DFT results

Crystal, Symmetry, System, Method, Result
Pb2BiSbSe5, Cm, -, LDA, hole mass (harmonic mean over directions) 0.226 m_e
Er5Ni3Al3Ge4, Pmmn, -, r2SCAN, reflectance (450 nm) 48 %; reflectance (550 nm) 49 %; reflectance (633 nm) 53 %; reflectance (650 nm) 53 %
C2H2F5N3S, P21/c, -, r2SCAN + SOC, r2SCAN gap with the coupling 4.96 eV
Al(IO3)3 (10-10), P63, "outermost layer O, subsurface O, I and O", r2SCAN, surface energy 0.5 J/m2
Hf4SiP, P4/mcc, "Ta_Hf, 1-in-16 replacement", PBEsol, substitution energy 0.5 eV
Co2Pt2Ni3Al7, P4/mmm, on the lattice of Ir2Pt2Ni3Al7, MACE-MPA-0 (machine-learned potential), shear modulus (Hill average) 49.29 GPa; Young's modulus (Hill average) 131.9 GPa; elastic constant C11 185.7 GPa; elastic constant C12 103.8 GPa; elastic constant C13 124.0 GPa; elastic constant C33 149.4 GPa
La2Ni2In (100), P4/mbm, "outermost layer La, subsurface Ni", r2SCAN, surface energy 1.1 J/m2
SrCaGa4O8, Imm2, -, r2SCAN, bulk over shear modulus 2.18; longitudinal sound speed 5.63 km/s; transverse sound speed 3.00 km/s; mean sound speed 3.36 km/s; Debye temperature 420 K; minimum lattice thermal conductivity 1.1 W/(m K)
GaB2P3, P3m1, -, TASK, electron effective mass 0.32 m_e
SiC(110) (F-43m) with a cubic HfRu(110) overlayer, -, -, r2SCAN+rVV10, shortest distance across 2.27 Å; interface dipole 0.13 eV
Sr2PbF8, Cm, -, r2SCAN, volume 14 Å³/atom
Sc3RuGaAl2Ge2, Amm2, -, r2SCAN, bulk modulus 111 GPa